Formula, Symmetry, Functional, Remark, Result
orthorhombic WMg₃N₄, #31, r2SCAN meta-GGA, signs depend on the cell's orientation, r13 (electronic contribution) -0.67 pm/V; r51 (electronic contribution) -0.65 pm/V; r33 (electronic contribution) 0.17 pm/V; r42 (electronic contribution) -0.63 pm/V; r23 (electronic contribution) -0.68 pm/V
Ge3(PO4)F3, P1, r2SCAN meta-GGA, signs depend on the cell's orientation, r13 (electronic contribution) 0.15 pm/V; r31 (electronic contribution) 0.34 pm/V; r62 (electronic contribution) -0.06 pm/V; r42 (electronic contribution) 0.15 pm/V; r11 (electronic contribution) 0.36 pm/V; r12 (electronic contribution) 0.13 pm/V
monoclinic GaAs₃O₉, #9, r2SCAN meta-GGA, signs depend on the cell's orientation, r23 (electronic contribution) 0.78 pm/V; r42 (electronic contribution) 0.80 pm/V; r11 (electronic contribution) 0.51 pm/V; r33 (electronic contribution) -0.50 pm/V; r13 (electronic contribution) -0.29 pm/V; r51 (electronic contribution) -0.29 pm/V
monoclinic AlScCaSiO₆, #5, r2SCAN meta-GGA, signs depend on the cell's orientation, r32 (electronic contribution) 0.17 pm/V; r43 (electronic contribution) 0.17 pm/V; r22 (electronic contribution) 0.09 pm/V; r63 (electronic contribution) 0.06 pm/V; r52 (electronic contribution) 0.06 pm/V; r61 (electronic contribution) -0.02 pm/V
SrAu2SnSe4, I222, r²SCAN and r²SCAN+rVV10, signs depend on the cell's orientation, r41 (electronic contribution) 1.81 pm/V; r52 (electronic contribution) 1.25 pm/V; r63 (electronic contribution) 1.57 pm/V
Al5O3N3, Pmm2, r2SCAN meta-GGA, signs depend on the cell's orientation, r33 (electronic contribution) -0.25 pm/V
SrZn2WN4, I-42m, r2SCAN meta-GGA, signs depend on the cell's orientation, r63 (electronic contribution) 2.21 pm/V; r41 (electronic contribution) 2.12 pm/V
monoclinic AuGeP, #5, r2SCAN meta-GGA, signs depend on the cell's orientation, r32 (electronic contribution) 2.94 pm/V; r43 (electronic contribution) 2.33 pm/V; r12 (electronic contribution) -1.29 pm/V; r22 (electronic contribution) -0.49 pm/V; r61 (electronic contribution) -0.99 pm/V; r63 (electronic contribution) 0.50 pm/V